Simulation summary

Q: What does PBEsol give for Fe5Si (P-62m) (remark: another spin order may be lower)?
A: The magnetic moment is 4.37 μB per formula unit.

Q: What does r2SCAN give for Ni₄K₃F₁₂ (Im3̄m)?
A: The magnetic moment is 0.00 μB per formula unit.

Task: estimate the r2SCAN result for AlNi₆Si (P4/mmm).
Answer: magnetic moment 1.23 μB per formula unit

Q: What does r2SCAN+D4 give for As2Te (P2/c)?
A: The magnetic moment is 0.00 μB per formula unit.

Task: estimate the PBE result for WCrNaS₄ (P2/m) (remark: another spin order may be lower).
Answer: magnetic moment 1.67 μB per formula unit

Q: What does r2SCAN+rVV10 give for GdBi3O6 (P-42m) (remark: the magnetic order is undecided)?
A: The magnetic moment is 0.00 μB per formula unit.

Task: estimate the r2SCAN+rVV10 result for SnSrBa (Pnma).
Answer: magnetic moment 0.00 μB per formula unit

Task: estimate the PBE result for AlScO₃ (C2/c).
Answer: magnetic moment 0.00 μB per formula unit

Q: What does r2SCAN give for InMgCuTe₃ (Cm)?
A: The magnetic moment is 0.00 μB per formula unit.

Q: What does r2SCAN+rVV10 give for ZnTb₁₈Pb₈I₁₈ (P3̄m1) (remark: 4f moments left out)?
A: The magnetic moment is 2.00 μB per formula unit.

Q: What does vdW-DF3-opt2 give for MgSO₃ (R3̄)?
A: The magnetic moment is 0.00 μB per formula unit.

Task: estimate the r2SCAN result for Co₂₃Zr₆ (Fm3̄m).
Answer: magnetic moment 33.25 μB per formula unit

Task: estimate the PBEsol result for HfNb4Mo (P4/mmm).
Answer: magnetic moment 0.00 μB per formula unit

Task: estimate the r2SCAN result for Mg4HgO5 (C2/m).
Answer: magnetic moment 0.00 μB per formula unit

Q: What does HSE06 give for MnGeF₄ (C2/c) (remark: other calculations of this phase find no net moment)?
A: The magnetic moment is 5.00 μB per formula unit.

Task: estimate the r2SCAN result for AlNiMg₂ (C2/m).
Answer: magnetic moment 0.00 μB per formula unit

Q: What does HSE06 give for Co2MnAl (P4/mmm) (remark: other calculations of this phase find no net moment)?
A: The magnetic moment is 6.47 μB per formula unit.

Q: What does r2SCAN give for perovskite NiLuO₃ (Pnma)?
A: The magnetic moment is 1.0 μB per formula unit.

Q: What does PBE give for TiHfTa₂O₈ (Immm) (remark: another spin order may be lower)?
A: The magnetic moment is 1.11 μB per formula unit.

Task: estimate the PBEsol result for NiLiBaF₆ (C2) (remark: another spin order may be lower).
Answer: magnetic moment 1.00 μB per formula unit

Q: What does SCAN give for Pb2Rh2O5 (P4/mmm) (remark: another spin order may be lower)?
A: The magnetic moment is 2.09 μB per formula unit.

Q: What does r2SCAN give for Pd₂YGe (Pnma)?
A: The magnetic moment is 0.00 μB per formula unit.

Q: What does BLYP give for Pd₅Co (Cmmm)?
A: The magnetic moment is 3.59 μB per formula unit.

Q: What does r2SCAN give for TlC₂O₂ (C2/m)?
A: The magnetic moment is 0.00 μB per formula unit.

Task: estimate the r2SCAN result for Mg₂Li₂SiTeS₄ (Imm2).
Answer: magnetic moment 0.00 μB per formula unit

Task: estimate the r2SCAN result for YBa₂F₇ (P2₁).
Answer: magnetic moment 0.00 μB per formula unit

Task: estimate the r2SCAN+rVV10 result for AlSbO₃ (R3̄).
Answer: magnetic moment 0.00 μB per formula unit

Q: What does r2SCAN give for Sm4EuNi3C (Cmcm) (remark: 4f moments left out; the magnetic order is undecided)?
A: The magnetic moment is 7.67 μB per formula unit.

Q: What does PBE+D3 give for CdEuGeSe₄ (Ama2) (remark: in its own antiferromagnetic order)?
A: The magnetic moment is 0.00 μB per formula unit.

Task: estimate the PBE+U result for CoFeSr₂O₆ (P4/mmm).
Answer: magnetic moment 6.03 μB per formula unit

Q: What does LDA give for MgMn5SSe5 (Cm) (remark: not the ground state)?
A: The magnetic moment is 23.92 μB per formula unit.

Q: What does r2SCAN+rVV10 give for PaScF₈ (P4/mcc)?
A: The magnetic moment is 0.00 μB per formula unit.